Task: estimate the MACE-MPA-0 (machine-learned potential) result for gamma-TiCu (P4/nmm).
Answer: cell volume V 57.64 Å³ and number of atoms in the cell 4

Task: estimate the PET-OMAD-S (machine-learned potential) result for TaWO₄ (Cmmm).
Answer: cell volume V 135.9 Å³ and number of atoms in the cell 12

Q: What does r²SCAN give for Tl3AsO4 (P63)?
A: The cell volume V is 344.2 Å³, the number of atoms in the cell is 16 and the volume per atom is 21.51 Å³.

Q: What does LDA give for Ca12Al14O33 (I-4)?
A: The cell volume V is 1654 Å³ and the number of formula units Z is 2.

Task: estimate the r²SCAN result for TiWMoIr (F-43m).
Answer: cell volume V (16 atoms) 243.5 Å³

Task: estimate the r²SCAN result for Ni₇AlAs₂ (I4/mmm).
Answer: cell volume V (20 atoms) 245.6 Å³

Task: estimate the PBE result for Nb₉C₈S₂ (P-6m2).
Answer: cell volume V 248.9 Å³, number of atoms in the cell 19 and volume per atom 13.10 Å³

Q: What does PBEsol give for Ca₂V₃O₈ (C2/m) (remark: doubtful)?
A: The cell volume V is 299.9 Å³ and the number of atoms in the cell is 26.

Q: What does r2SCAN+rVV10 give for Sn₂SiSF₆ (P1)?
A: The cell volume V (10 atoms) is 164.1 Å³ and the volume per atom is 16.41 Å³.

Q: What does r²SCAN give for zeta-Ti₄N₃?
A: The cell volume V (hexagonal axes) is 224.1 Å³ and the number of atoms in the cell is 21.

Task: estimate the PBE+D3(BJ) result for W₃MoSe₅Te₃ (Pm).
Answer: cell volume V 257.5 Å³ and number of formula units Z 1

Q: What does r2SCAN+rVV10 give for KNaAl₂Te₄ (P4/mcc)?
A: The cell volume V is 482.1 Å³ and the number of formula units Z is 2.

Q: What does PBEsol give for ZnSiF6 (R-3)?
A: The cell volume V (hexagonal axes, 24 atoms) is 271.7 Å³ and the volume per atom is 11.32 Å³.

Q: What does MACE-MPA-0 (machine-learned potential) give for BaAl2HfO6 (P21/m)?
A: The cell volume V (20 atoms) is 285.3 Å³ and the volume per atom is 14.26 Å³.

Q: What does r²SCAN give for MgGaF5 (C2/c)?
A: The cell volume V (28 atoms) is 327.4 Å³.

Task: estimate the r²SCAN result for Ca₃Au₉Zn₂ (Immm).
Answer: cell volume V 576.8 Å³ and number of atoms in the cell 28

Q: What does r²SCAN give for LaYPtZn (Amm2)?
A: The cell volume V (Z = 2) is 196.3 Å³.

Q: What does PBEsol give for zinc-blende BP (F-43m)?
A: The cell volume V (8 atoms) is 94.33 Å³.

Task: estimate the r²SCAN result for La₂MgIn (Pmmm).
Answer: cell volume V 123.5 Å³ and number of formula units Z 1

Task: estimate the LDA result for ThO₂ (I4₁/amd).
Answer: cell volume V (12 atoms) 230.1 Å³

Task: estimate the PBEsol result for BaCaAs₂ (P-6m2).
Answer: cell volume V 121.5 Å³ and number of formula units Z 1

Q: What does r2SCAN+U give for Cu₂GeO₄ (C2/m)?
A: The cell volume V (14 atoms) is 149.1 Å³.

Task: estimate the r²SCAN result for Ag₁₂NiIn₃ (P4/mmm).
Answer: cell volume V 282.5 Å³ and number of formula units Z 1

Task: estimate the HSEsol result for Ag16Be8SnSi7Te32 (I-4).
Answer: cell volume V 3501 Å³ and number of formula units Z 2